## TiN(001)/Al-terminated Ti3AlC2(0001) stack
r²SCAN+rVV10 results
reversible work per unit area to separate the interface into two free surfaces: 1.52 J m-2
work of adhesion Wad (at most 2γ_metal): 1.52 J m-2
equilibrium contact angle: 98 °
interfacial spacing d: 2.17 Å

## Nb3Si2(111) [P4/mbm]/Sb2Te2Se(0001) [R-3m]
r²SCAN+rVV10 results
remark: this method failed a lab check: work of separation
work per unit area to separate the interface into two free surfaces: 2.01 J m-2